{"formula": "Ta2Te3", "sg": "C2/m", "xc": "rVV10", "volume of the conventional unit cell (Z = 4) [Å³]": 544.8}
{"formula": "Si3V2CN4", "sg": "R-3m", "xc": "DFT-LDA", "volume of the conventional unit cell (hexagonal axes) [Å³]": 258.5, "number of formula units Z": 3, "volume per atom [Å³]": 8.615}
{"formula": "V3NbAl2N2", "sg": "P3m1", "xc": "PET-OMat-S (machine-learned potential)", "volume of the conventional unit cell [Å³]": 100.1, "number of atoms in the cell": 8}
{"formula": "AuSnIn2", "sg": "Pm", "xc": "HSEsol", "remark": "doubtful: it relaxed to a cell whose proportions differ from the given one's by over 8%", "volume of the conventional unit cell (4 atoms) [Å³]": 96.11}